Calculated properties

We ran SevenNet-l3i5 (machine-learned potential) on InGa3O6 (Cm, #8) and found that its cell volume is 237.8 Å³ and its number of formula units Z is 2.
When Nb3S (Pm-3n, #223) is calculated with PBEsol, the cell volume (Z = 2) is 124.7 Å³.